We ran DFT (r2SCAN) on rhombohedral GdO2Tl (R-3m) and found that its volume of the unit cell (hexagonal axes, Z = 3) is 209.4 Å³. We ran DFT (r2SCAN) on orthorhombic Er3Ge3Ru2 (Cmcm) and found that its volume of the unit cell is 622.7 Å³ and its number of atoms in the cell is 32.